First-principles data

formula	space group	theory	result
CoCuO12V4	P1, #1	r2SCAN+U	electrons per atom (filled shells, Cu 3d) 9.1; band centre from the valence band top (filled shells, Cu 3d) -2.09 eV; electrons per atom (filled shells, Co 3d) 7.1; band centre from the valence band top (filled shells, Co 3d) -2.50 eV; electrons per atom (filled shells, V 3d) 2.9; band centre from the valence band top (filled shells, V 3d) -4.02 eV
Cs2NaPO4	P21/m	DFT (r2SCAN)	electrons per atom (filled shells, Cs 5p) 5.9; band centre from the valence band top (filled shells, Cs 5p) -6.98 eV; electrons per atom (filled shells, P 3p) 1.1; band centre from the valence band top (filled shells, P 3p) -4.26 eV; electrons per atom (filled shells, O 2p) 5.2; band centre from the valence band top (filled shells, O 2p) -1.97 eV
Y3CmV4O16	C222, #21	DFT (r2SCAN)	electrons per atom (filled shells, V 3d) 2.9; band centre from the valence band top (filled shells, V 3d) -3.79 eV; electrons per atom (filled shells, O 2p) 4.8; band centre from the valence band top (filled shells, O 2p) -2.73 eV
NiPd2Y3	P21/m, #11	DFT (r2SCAN)	electrons per atom (filled shells, Y 4d) 2.0; band centre from the Fermi level (filled shells, Y 4d) -2.11 eV; electrons per atom (filled shells, Ni 3d) 8.9; band centre from the Fermi level (filled shells, Ni 3d) -1.57 eV; electrons per atom (filled shells, Pd 4d) 9.3; band centre from the Fermi level (filled shells, Pd 4d) -3.54 eV
GaLa2Si2	C2/m, #12	DFT (r2SCAN)	electrons per atom (filled shells, Ga 4p) 2.2; band centre from the Fermi level (filled shells, Ga 4p) -3.25 eV; electrons per atom (filled shells, Si 3p) 2.8; band centre from the Fermi level (filled shells, Si 3p) -2.60 eV
Sc6IrAg5	Immm	DFT (r2SCAN)	electrons per atom (filled shells, Sc 3d) 1.9; band centre from the Fermi level (filled shells, Sc 3d) -1.96 eV; electrons per atom (filled shells, Ir 5d) 8.1; band centre from the Fermi level (filled shells, Ir 5d) -2.91 eV; electrons per atom (filled shells, Ag 4d) 9.7; band centre from the Fermi level (filled shells, Ag 4d) -5.37 eV
At4LiSb	C2/m, #12	r2SCAN+rVV10	electrons per atom (filled shells, Sb 5s) 2.0; band centre from the valence band top (filled shells, Sb 5s) -8.54 eV; electrons per atom (filled shells, Sb 5p) 2.6; band centre from the valence band top (filled shells, Sb 5p) -3.55 eV; electrons per atom (filled shells, At 6p) 5.3; band centre from the valence band top (filled shells, At 6p) -1.71 eV
BrClCu2IK	P21/m, #11	r2SCAN+rVV10	electrons per atom (filled shells, Br 4p) 5.6; band centre from the valence band top (filled shells, Br 4p) -2.87 eV; electrons per atom (filled shells, Cl 3p) 5.7; band centre from the valence band top (filled shells, Cl 3p) -3.53 eV